CdCu₂S₂Se₂Sn in Pc by DFT-HSE06 → energy relative to the ordered Fmm2 structure -2.431 meV atom⁻¹